[DFT-r2SCAN] PrWN3 (praseodymium tungsten nitride) [R3c]: electron eff. mass (ab plane) = 1.2 m₀, electron mass parallel to the c-axis = 0.86 m₀